compound, space group, system, theory, remark, result
MoMn2Al5, I4/mmm, -1.5% uniaxial strain along [100], HSEsol, -, DOS near E_F (about ±0.2 eV) 0.310 states/eV per atom; electron spin polarization in an energy window around E_F -4.40 %; largest atomic spin magnetic moment 3.538 μB
AlGa2P2Sb, Cm, -1% biaxial strain in the (100) plane, PET-OMAD-S (machine-learned potential), -, elastic strain energy 1.995 meV/atom; average of the two in-plane principal stresses (tension taken as positive) -1.423 GPa
Sr4Mg2Sb3As, Cm, -, PET-OMat-S (machine-learned potential), -, K_0 34 GPa
tetragonal Ni₂O(SO₄), "I4₁/amd, tetragonal", -, r2SCAN+U, -, modulus of rigidity 64.6 GPa; Young modulus 168 GPa; negative ratio of transverse to axial strain 0.30; mass density 4.36 g/cm3; K 141 GPa; universal anisotropy index (5G_V/G_R + K_V/K_R − 6) 0.11
monoclinic calcium tetrafluoroborate, "C2/m, monoclinic", -, r2SCAN shifted to the HSE06 gap, -, optical absorption edge at 1 μm⁻¹ (direct transitions only) 10.96 eV; calculated E_onset − E_g 0.64 eV; optical absorption edge at 10 μm⁻¹ (direct transitions only) 11.41 eV; direct absorption coefficient at 589 nm 0.00 per μm; photovoltaic efficiency limit of a 0.5 μm film from direct optical transitions 0.0 %
tetragonal Ga₂S₂Te, "I4₁md, tetragonal", -, PBEsol, doubtful, lattice thermal conductivity in the c direction at 300 K 3.015 W/(m K)
Al2TeO6, P-31m, -, HSE06, -, mass density 5.577 g/cm3; nearest-neighbor distance averaged over all atoms 1.890 Å; lattice constant a 4.751 Å; c-axis length 4.227 Å; avg. NN distance at the Te site (6 neighbors) 1.924 Å
monoclinic KNaTiO₃, "C2/c, monoclinic", T/K = 600, r²SCAN, -, "κ_L 2.2 W/(m K); k_L (no isotope scattering) 2.2 W/(m K); κ_lat (grain size 100 nm) 2.0 W/(m K); thermal diffusivity due to phonons 0.81 mm²/s; constant-volume volumetric heat capacity ρc_v 2.72 MJ/(m³ K); anharmonic linewidth/frequency (heat-capacity-weighted, %) 7.4"